DFT results

With r2SCAN+rVV10, we obtain for Mn1 N1 Si1 U1 (P4/nmm) a volume of the conventional unit cell (Z = 2) of 123.7 Å³. With BLYP+D3, we obtain for Bi1 Ca1 N1 Sr2 (P4/mmm) a conventional cell volume (Z = 1) of 134.7 Å³. With DFT (PBEsol), we obtain for Hf1 O8 Si1 Sn2 (P2) a unit cell volume of 130.5 Å³, a number of atoms in the cell of 12 and a volume per atom of 10.88 Å³. Calculations on In2 Te1 (C2/m) with HSEsol yield a cell volume (12 atoms) of 357.2 Å³. Calculations on Ag1 H5 Rb4 (R3̄m) with r2SCAN-L yield a cell volume (hexagonal axes) of 646.2 Å³, a number of formula units Z of 3 and a volume per atom of 21.54 Å³. With DFT (PBEsol), we obtain for Cu1 La1 Ni4 (P6̄m2) a conventional cell volume of 83.76 Å³, a number of formula units Z of 1 and a volume per atom of 13.96 Å³. With DFT (r2SCAN), we obtain for Al4 Pt3 (P4/mmm) a unit-cell volume (7 atoms) of 109.1 Å³ and a volume per atom of 15.59 Å³. Calculations on Bi1 Ge1 Te3 (P3̄1m) with vdW-DF-cx yield a unit cell volume of 328.4 Å³ and a number of atoms in the cell of 10. With DFT (r2SCAN), we obtain for In1 Pd1 Sn1 (Fmmm) a conventional cell volume of 493.4 Å³ and a number of atoms in the cell of 24. With DFT (r2SCAN), we obtain for RuSi2 (Fm-3m) a conventional cell volume of 178.8 Å³ and a number of formula units Z of 4. With DFT (r2SCAN), we obtain for Cu2 Ni3 Zn3 (Immm) a volume of the unit cell of 185.9 Å³ and a number of formula units Z of 2. Calculations on ordered Hf₀.₅Ti₀.₅VO₄ (P2) with DFT (PBEsol) yield a unit cell volume of 139.1 Å³, a number of atoms in the cell of 12 and a volume per atom of 11.59 Å³. Calculations on Ca3 Mo1 O5 (C2/m) with DFT (r2SCAN) yield a conventional cell volume (36 atoms) of 496.4 Å³. With TM, we obtain for Al1 Mn1 V1 (I4mm) a unit cell volume (Z = 2) of 75.48 Å³ and a volume per atom of 12.58 Å³. Calculations on Si8Te7Se (R3m) with r2SCAN+rVV10 yield a cell volume V (hexagonal axes, 48 atoms) of 1174 Å³ and a volume per atom of 24.46 Å³. With r2SCAN+rVV10, we obtain for Co1 F3 Sn3 (R3m) a volume of the unit cell (hexagonal axes) of 362.5 Å³, a number of atoms in the cell of 21 and a volume per atom of 17.26 Å³. Calculations on LaFeO3 (Imma) with SevenNet-l3i5 (machine-learned potential) yield a unit-cell volume (20 atoms) of 250.9 Å³. With hybrid DFT (HSE06), we obtain for SnSe (Pm-3m) a volume of the unit cell of 47.98 Å³, a number of formula units Z of 1 and a volume per atom of 23.99 Å³. Calculations on Cs2 F6 Pb1 (Fm3̄m) with DFT (r2SCAN) yield a unit cell volume of 790.2 Å³, a number of atoms in the cell of 36 and a volume per atom of 21.95 Å³. With hybrid DFT (HSE06), we obtain for C1 Hf2 (P3̄m1) a unit cell volume of 49.72 Å³ and a number of atoms in the cell of 3. Calculations on Ba1 Be2 Pt2 (I4/mmm) with DFT (PBE) yield a unit cell volume of 196.2 Å³ and a number of formula units Z of 2. Calculations on B2 N1 P1 (P3m1) with DFT (r2SCAN) yield a volume of the unit cell (Z = 1) of 35.14 Å³ and a volume per atom of 8.785 Å³. Calculations on Ag1 Al2 Te4 (P4̄2m) with DFT (LDA) yield a unit cell volume of 210.1 Å³ and a number of atoms in the cell of 7. With hybrid DFT (HSE06), we obtain for Cd1 Mg1 Te4 Zn2 (I4̄2m) a cell volume V of 507.2 Å³ and a number of formula units Z of 2. Calculations on As1 Ir1 (P6₃/mmc) with DFT (LDA) yield a cell volume V (4 atoms) of 64.76 Å³. Calculations on Hf1 O6 Sr2 Ti1 (Pmm2) with DFT (PBEsol) yield a cell volume V of 129.6 Å³ and a number of formula units Z of 1. With DFT (r2SCAN), we obtain for Ca1 Sn1 Zn1 (P6₃/mmc) a volume of the conventional unit cell of 150.5 Å³ and a number of formula units Z of 2. Calculations on B1 Rh3 Sn1 (P4/mbm) with DFT (r2SCAN) yield a volume of the conventional unit cell (Z = 2) of 139.1 Å³. With r2SCAN+rVV10, we obtain for Ge1 La2 Te4 (P4/mmm) a unit cell volume (Z = 1) of 231.2 Å³. Calculations on Mn1 O4 Se5 Th4 (I4/mmm) with DFT (r2SCAN) yield a cell volume of 555.8 Å³, a number of atoms in the cell of 28 and a volume per atom of 19.85 Å³. Calculations on Hf1 P1 Ti1 (P4/nmm) with DFT (PBEsol) yield a conventional cell volume (Z = 2) of 93.59 Å³. Calculations on Sc5HfN5 (C2/m) with DFT (r2SCAN) yield a unit cell volume (22 atoms) of 275.3 Å³.